Simulation summary

We ran r²SCAN on Nb2Ta2BaO6 (P4/mmm) and found that its CIELAB lightness L* is 70, its CIE a* is -9, its b* is 6 and its CIE 1976 a,b chroma is 11.

When the (010) ordered Sr1.5Ca1.5Au2 surface (Amm2) (terminated by a half-occupied layer of Ca, with Sr beneath) is calculated with r²SCAN, the azimuthally averaged tensile surface stress is 0.6 N/m.

When BiScSb2Se2Te4 (Pm) is calculated with r²SCAN+D3(BJ), the hole effective mass (harmonic mean over directions) is 0.262 m0, the maximum zone-centre vibrational frequency of the computational cell is 232.0 cm⁻¹ and the formation energy referenced to the Pm phases of ScSb3Se2Te4 and ScBi3Se2Te4 is -1.060 meV atom⁻¹.

When Cr5S8 (C2/m) is calculated with r²SCAN, the shear modulus is 45.2 GPa, the modulus of elasticity is 112 GPa, the Poisson's coefficient ν is 0.23, the ρ is 3.80 g/cm³, the bulk modulus (K) is 67.7 GPa and the universal elastic anisotropy (AU) is 0.39.